Calculated properties

purple plague (AuAl$_{2}$) (space group Fm-3m, #225) by PBEsol + SOC → highest phonon energy 40 meV
AuInSb (space group P4/nmm, #129) by DFT (PBEsol) → phonon-limited resistivity at 300 K 14.4 μΩ cm
(221) AuCu3-type GdSn$_{3}$ surface by r2SCAN meta-GGA → work function 3.86 eV
SrIr$_{2}$GaSi (space group P4/nmm, #129) by r2SCAN meta-GGA → states at the Fermi level per eV per atom of its element (Sr 4d) 0.28, states at the Fermi level per eV per atom of its element (Ir 5d) 0.30, states at the Fermi level per eV per atom of its element (Ga 4s) 0.061, states at the Fermi level per eV per atom of its element (Ga 4p) 0.33, states at the Fermi level per eV per atom of its element (Si 3p) 0.19